Calculated properties

S3SeTiV (Pm) was studied in r2SCAN+rVV10, where its cell volume (Z = 1) equals 115.0 Å³ and its volume per atom equals 19.17 Å³.

C6PbSi5 (Pmm2) was studied in WC, where its cell volume equals 136.9 Å³ and its number of atoms in the cell equals 12.

the Na-In-Bi compound NaInBi (P4/nmm) was studied in r2SCAN+rVV10, where its cell volume equals 200.1 Å³ and its number of atoms in the cell equals 6.

calcium aluminum silicide (CaAl2Si2) (P-3m1) was studied in DFT-PBE, where its cell volume equals 106.1 Å³ and its number of atoms in the cell equals 5.

Within PBE0, H3PO4 (P21/c) is found to have a cell volume (Z = 4) of 353.6 Å³.

Within DFT-r2SCAN, beryllium phosphide (BeP8) (P-31m) is found to have a cell volume of 127.6 Å³ and a number of atoms in the cell of 9.

Within r2SCAN+rVV10, ruthenium iridium tantalum selenide (RuIrTaSe6) (Pmn2_1) is found to have a cell volume of 772.2 Å³ and a number of atoms in the cell of 36.

F2OScTl (P4/mmm) was studied in DFT-PBEsol, where its cell volume equals 72.30 Å³ and its number of atoms in the cell equals 5.

potassium nickel aluminum fluoride (K2NiAlF6) (I4/mmm) was studied in r2SCAN+U, where its cell volume (20 atoms) equals 269.4 Å³.

ScCoNi3As4 (P3m1) was studied in r2SCAN+rVV10, where its cell volume equals 137.3 Å³ and its number of atoms in the cell equals 9.

Within DFT-r2SCAN, tantalum iron antimonide (Ta4Fe5Sb4) (P-43m) is found to have a cell volume (13 atoms) of 213.6 Å³ and a volume per atom of 16.43 Å³.

LiInO2 (P63/mmc) was studied in vdW-DF-C09, where its cell volume (Z = 2) equals 111.1 Å³.